| crystal | space group | theory | volume scaling exponent of the magnetic moment | bulk modulus (K) [GPa] |
|---|---|---|---|---|
| ordered Ba₀.₅Ca₁.₅Ni | C2/m | r²SCAN+rVV10 | 1.75 | 18.3 |